Computed values

According to DFT (r2SCAN), Y5Ru3 (I4/mcm) has an average Bader charge of Y of 1.38 e and an average Bader charge of Ru of -2.30 e.